Simulation summary

formula & symmetry & method & result \\
\hline
CuAu-ordered InGaP2 & P-4m2 & TPSS & cell volume 93.25 Å³; number of formula units Z 1; volume per atom 23.31 Å³ \\
NbMo & Pm-3m & PET-OMat-S (machine-learned potential) & unit cell volume 33.85 Å³; number of formula units Z 1 \\